Computed values

CrB-type YGe in Cmcm by r²SCAN -> ωp (E ∥ a) 2.0 eV, ωp (E ∥ b) 3.0 eV, plasma energy along the c axis 5.7 eV
orthorhombic YB in Cmcm by r²SCAN -> ωp (E ∥ a) 3.6 eV, ωp (E ∥ b) 4.0 eV, plasma energy along the c axis 5.8 eV
Ti6Ni7Al16 in Fm-3m by r²SCAN -> unscreened plasma frequency 2.4 eV, Fermi-surface rms of the electron group velocity 0.33 ×10⁶ m/s, ω_log 17 meV, coupling-weighted RMS phonon energy 24 meV, Eliashberg function moment 2∫ω α²F(ω) dω 170 meV², λ-weighted median phonon energy 19 meV
NiAs-type chromium antimonide by GGA-PBEsol -> plasma frequency per spin channel 1.7 eV, density of states at the Fermi level per spin 0.17 per eV per atom, spin-resolved e–ph coupling parameter, either spin 0.19, spin-resolved λtr (either spin channel) 0.22
hexagonal Y3Ir2In3 in P-62m by PBEsol + SOC -> unscreened plasma frequency 3.4 eV, Fermi-surface rms of the electron group velocity 0.39 ×10⁶ m/s, Fermi-level density of states g(EF) summed over spin 0.64 per eV per atom, λep 0.57, transport e-ph coupling strength (λtr) 0.67, median phonon energy weighted by α_tr²F(ω)/ω 9.4 meV
DyNiIn2 in Cmcm by r²SCAN -> unscreened plasma frequency 3.7 eV, Fermi-surface rms of the electron group velocity 0.52 ×10⁶ m/s, ω_log 12 meV, coupling-weighted RMS phonon energy 14 meV, Eliashberg function moment 2∫ω α²F(ω) dω 51 meV², λ-weighted median phonon energy 11 meV
orthorhombic LaRhSi2 in Cmcm by r²SCAN -> ωp (E ∥ a) 5.0 eV, ωp (E ∥ b) 2.7 eV, plasma energy along the c axis 5.7 eV
half-Heusler MgNiSb in F-43m by PBEsol + SOC -> unscreened plasma frequency 5.8 eV, Fermi-surface rms of the electron group velocity 0.69 ×10⁶ m/s, ω_log 17 meV, coupling-weighted RMS phonon energy 20 meV, Eliashberg function moment 2∫ω α²F(ω) dω 110 meV², λ-weighted median phonon energy 19 meV